Calculated properties

Crystal  Symmetry  Functional  Remark  Result
orthorhombic ThNiAsPo2  Cmcm  r2SCAN+rVV10  -  unit-cell volume (Z = 4) 514.4 Å³; volume per atom 25.72 Å³
tetragonal Ti4NiP  P4/mcc  r2SCAN  -  unit-cell volume 176.0 Å³; number of atoms in the cell 12; volume per atom 14.67 Å³
tetragonal Ca4AsBiO  I4mm  PBE  -  unit-cell volume 354.0 Å³; number of formula units Z 2
tetragonal BaSr2Zn  I4/mmm  r2SCAN+SOC  -  unit-cell volume 707.6 Å³; number of formula units Z 4
HfZr2TiN2  Pm  SevenNet-l3i5 (machine-learned potential)  -  unit-cell volume 91.33 Å³; number of atoms in the cell 6
hexagonal SrPtNi4  P-6m2  r2SCAN  doubtful  unit-cell volume 92.09 Å³; number of atoms in the cell 6
tetragonal Ti3WAl2  P4/mmm  MACE-MPA-0 (machine-learned potential)  -  unit-cell volume 97.52 Å³; number of formula units Z 1; volume per atom 16.25 Å³
tetragonal Ba3SnO5  I4/mcm  r2SCAN  -  unit-cell volume (Z = 4) 664.9 Å³; volume per atom 18.47 Å³
TiCoB4  Pbam  r2SCAN  -  unit-cell volume (Z = 4) 192.7 Å³; volume per atom 8.030 Å³
orthorhombic ZrPd3Si3  Cmcm  r2SCAN  -  unit-cell volume 422.2 Å³; number of atoms in the cell 28
monoclinic In5Cl2Br3  C2/m  r2SCAN  -  unit-cell volume 692.7 Å³; number of formula units Z 2
Zn7PbSe7Te  P3m1  PET-OMAD-S (machine-learned potential)  -  unit-cell volume (16 atoms) 394.0 Å³